Computed values

Ba3As2Sb (P-62m), -3.6% biaxial strain in the (10-10) plane, other dimensions held
functional: r2SCAN
remark: doubtful: two programs disagree under PBEsol
strain-induced change in total energy: 26.07 meV atom⁻¹

Mn2Co2SiGe (P-6m2), 1 + 1 superlattice
functional: LDA
bulk modulus B0: 231 GPa

SrAg2Sb2 (P4/nmm)
functional: r2SCAN+rVV10
ρλ product along the least favorable axis: 144 ×10⁻¹⁶ Ω m²

α-lead dioxide (Pbcn, No. 60)
functional: r2SCAN
direction-averaged coefficient of linear thermal expansion (CLTE) at 300 K: 6.7 ×10⁻⁶ K⁻¹
average linear thermal expansion coefficient between 300 and 1000 K: 8.3 ×10⁻⁶ K⁻¹
fully quasi-harmonic thermal expansion coefficient at 300 K: 6.8 ×10⁻⁶ K⁻¹
electronic contribution to the thermal expansion coefficient: 0.2 ×10⁻⁶ K⁻¹
Grüneisen parameter γ at 300 K: 0.97
isochoric temperature derivative of pressure at 300 K: 2.4 MPa/K
observed: PbO2 (P42/mnm): linear thermal expansion coefficient = 7.9 10⁻⁶/K (298 to 366 K)

Ru(0001) [P63/mmc]/NaN3(01-12) [R-3m] Schottky contact
functional: r2SCAN+rVV10 with HSE06 band edges
remark: this method failed a lab check: a barrier's change between two metals on one substrate
n-type Schottky barrier height: 2.23 eV
p-type Schottky barrier height: 3.01 eV

Ba2OTe(001) [P4/nmm] on ScAlO3(100) [Pnma]
functional: r2SCAN+rVV10
work of separation: 0.57 J m-2
smallest cross-interface atomic separation: 2.85 Å
interface dipole: -0.48 eV

RbHg2InS4 (I222)
functional: r2SCAN+rVV10
ΔEf: -0.70 eV atom⁻¹

SrGe2S2 (P-3m1)
functional: r2SCAN with spin-orbit coupling
signed inversion gap at the r2SCAN level (positive if normal, negative if inverted): -0.60 eV

trigonal Na2ThSb2 (P-3m1, No. 164)
functional: HSE06
ΔEf: -0.77 eV atom⁻¹

K2Na4Be2O5 (P42/mnm), at 300 K
functional: r2SCAN
κ_lat (a axis): 3.8 W/mK
κph ∥ b: 3.8 W/mK
lattice thermal conductivity κl in the c direction: 2.0 W/mK

diaspore-type gallium oxyhydroxide
functional: r2SCAN
rigidity modulus: 82.7 GPa
E: 207 GPa
Poisson's ratio σ: 0.25
density: 5.20 g/cm3
incompressibility K: 137 GPa
A^U: 0.23
observed: density = 5.2 g/cm³ (orthorhombic)

rhombohedral NaTl3VCl6 (R-3m, No. 166)
functional: r2SCAN+U+rVV10
V–Cl nearest-neighbor distance: 2.52 Å
Na–Cl nearest-neighbor distance: 2.74 Å
Tl–Cl nearest-neighbor distance: 3.12 Å